Calculated properties

rVV10 predicts that triclinic C5H9Br4Hg2NO2 (P1, #1) (remark: doubtful: the cell isn't fully relaxed) has a conventional cell volume of 671.7 Å³, a number of formula units Z of 2 and a volume per atom of 14.60 Å³.
DFT (PBEsol) predicts that B2NP (Pmn21) has a cell volume (Z = 2) of 68.41 Å³.
DFT (PBE) gives Mg5Al3 (Amm2) a unit cell volume of 321.3 Å³, a number of formula units Z of 2 and a volume per atom of 20.08 Å³.
DFT (PBEsol) gives trigonal Mg2ZnS3 (P-3m1, #164) a unit cell volume of 101.1 Å³ and a number of formula units Z of 1.
rVV10 predicts that orthorhombic C5H3Cl2N (Fmm2, #42) has a conventional cell volume of 585.3 Å³, a number of formula units Z of 4 and a volume per atom of 13.30 Å³.
PET-OMat-S (machine-learned potential) gives Pd2AgGa (P4/mmm) a unit cell volume of 62.79 Å³ and a number of atoms in the cell of 4.
r2SCAN meta-GGA predicts that SrLa2Au2 (P4/mbm) has a volume of the unit cell of 301.5 Å³, a number of formula units Z of 2 and a volume per atom of 30.15 Å³.
r2SCAN+D3(BJ) predicts that triclinic indium(II) telluride (P-1, #2) has a volume of the conventional unit cell of 129.8 Å³, a number of atoms in the cell of 4 and a volume per atom of 32.45 Å³.
DFT (PBEsol) predicts that AlB2-type magnesium diboride (P6/mmm, #191) has a unit cell volume (Z = 1) of 28.45 Å³.
HSEsol predicts that orthorhombic AgInTeS (I212121, #24) has a cell volume (16 atoms) of 447.7 Å³.
DFT (PBEsol) predicts that orthorhombic Sn3PbSi2 (Imm2, #44) has a unit cell volume (12 atoms) of 364.1 Å³.
PBE+U predicts that monoclinic Nd2NiRuO6 (P21/c, #14) has a cell volume of 245.4 Å³ and a number of formula units Z of 2.